First-principles data

With r²SCAN, we obtain for ordered Cd$_{0.5}$Zn$_{0.5}$Te [I$\bar{4}$2d, no. 122] a cell volume of 507.2 Å³ and a number of atoms in the cell of 16. With r²SCAN, we obtain for Zr6FeCo5 [Cmmm] a cell volume V of 395.3 Å³ and a number of atoms in the cell of 24. With revPBE, we obtain for Hf$_2$Si$_2$PCl [P4mm, no. 99] a unit-cell volume of 104.5 Å³ and a number of atoms in the cell of 6. Calculations on MgZn [Amm2, no. 38] with PET-OMat-S (machine-learned potential) (remark: doubtful: it relaxed to a cell whose proportions differ from the given one's by over 8%) yield a unit-cell volume of 219.3 Å³ and a number of formula units Z of 6. With PBEsol, we obtain for ScB$_4$N$_5$ [I$\bar{4}$m2, no. 119] a unit cell volume of 142.5 Å³, a number of atoms in the cell of 20 and a volume per atom of 7.124 Å³. With r²SCAN, we obtain for NbPtIn [Pnma, no. 62] a unit-cell volume of 224.5 Å³ and a number of formula units Z of 4. Calculations on Al5P2As3 [I-4m2] with r²SCAN yield a unit-cell volume of 438.4 Å³ and a number of formula units Z of 2. Calculations on rhombohedral BiFeO3 [R3c] with CHGNet 0.3.0 (machine-learned potential) yield a cell volume V (hexagonal axes, 30 atoms) of 385.0 Å³ and a volume per atom of 12.83 Å³.